Computed values

trigonal Zn5Te4Se in P3m1 by r2SCAN+rVV10 -> S_vib at 50 K 66 J/(mol K), S_vib at 100 K 164 J/(mol K), S_vib at 200 K 308 J/(mol K), S_vib at 298 K 402 J/(mol K), S_vib at 600 K 573 J/(mol K), S_vib at 1000 K 699 J/(mol K)
monoclinic AgIrS2 in P21/m by r2SCAN -> S_vib at 50 K 19.2 J/(mol K), S_vib at 100 K 44.4 J/(mol K), S_vib at 200 K 88.4 J/(mol K), S_vib at 298 K 121.2 J/(mol K), S_vib at 600 K 186.4 J/(mol K), S_vib at 1000 K 236.4 J/(mol K)
NiAu2GeO4 in P2/m by r2SCAN+U -> S_vib at 50 K 17.6 J/(mol K), S_vib at 100 K 53.6 J/(mol K), S_vib at 200 K 120.8 J/(mol K), S_vib at 298 K 177.6 J/(mol K), S_vib at 600 K 299.2 J/(mol K), S_vib at 1000 K 396.8 J/(mol K)
triclinic vanadium(III) sulfide (V2S3) in P-1 by r2SCAN -> S_vib at 50 K 7.0 J/(mol K), S_vib at 100 K 30.5 J/(mol K), S_vib at 200 K 83.0 J/(mol K), S_vib at 298 K 124.5 J/(mol K), S_vib at 600 K 206.0 J/(mol K), S_vib at 1000 K 268.5 J/(mol K)
triclinic Y3TaO7 in P-1 by r2SCAN -> S_vib at 50 K 14 J/(mol K), S_vib at 100 K 55 J/(mol K), S_vib at 200 K 147 J/(mol K), S_vib at 298 K 226 J/(mol K), S_vib at 600 K 393 J/(mol K), S_vib at 1000 K 527 J/(mol K)
hexagonal titanium digermanide (TiGe2) in P6222 by r2SCAN -> S_vib at 50 K 5.7 J/(mol K), S_vib at 100 K 26.4 J/(mol K), S_vib at 200 K 65.1 J/(mol K), S_vib at 298 K 92.1 J/(mol K), S_vib at 600 K 142.5 J/(mol K), S_vib at 1000 K 180.3 J/(mol K)
monoclinic As2Se2S in C2/m by r2SCAN+rVV10 -> S_vib at 50 K 30.0 J/(mol K), S_vib at 100 K 75.5 J/(mol K), S_vib at 200 K 145.0 J/(mol K), S_vib at 298 K 191.0 J/(mol K), S_vib at 600 K 275.5 J/(mol K), S_vib at 1000 K 339.0 J/(mol K)
orthorhombic Pd3B in Pnma by r2SCAN -> S_vib at 50 K 11.6 J/(mol K), S_vib at 100 K 40.4 J/(mol K), S_vib at 200 K 88.4 J/(mol K), S_vib at 298 K 122.8 J/(mol K), S_vib at 600 K 188.4 J/(mol K), S_vib at 1000 K 238.4 J/(mol K)
tetragonal EuPtGe3 in I4mm by r2SCAN -> S_vib at 50 K 28.5 J/(mol K), S_vib at 100 K 79.0 J/(mol K), S_vib at 200 K 151.5 J/(mol K), S_vib at 298 K 198.5 J/(mol K), S_vib at 600 K 284.0 J/(mol K), S_vib at 1000 K 347.5 J/(mol K)
triclinic InVO(PO4) in P-1 by r2SCAN+U -> S_vib at 50 K 8.0 J/(mol K), S_vib at 100 K 31.2 J/(mol K), S_vib at 200 K 85.6 J/(mol K), S_vib at 298 K 134.4 J/(mol K), S_vib at 600 K 245.6 J/(mol K), S_vib at 1000 K 339.2 J/(mol K)
Sc2Te3 in R-3 by r2SCAN+rVV10 -> S_vib at 50 K 27.5 J/(mol K), S_vib at 100 K 76.5 J/(mol K), S_vib at 200 K 148.5 J/(mol K), S_vib at 298 K 195.5 J/(mol K), S_vib at 600 K 280.5 J/(mol K), S_vib at 1000 K 344.0 J/(mol K)
Ti3Al in P63/mmc by r2SCAN -> S_vib at 50 K 3.2 J/(mol K), S_vib at 100 K 21.2 J/(mol K), S_vib at 200 K 65.2 J/(mol K), S_vib at 298 K 98.8 J/(mol K), S_vib at 600 K 164.8 J/(mol K), S_vib at 1000 K 214.8 J/(mol K)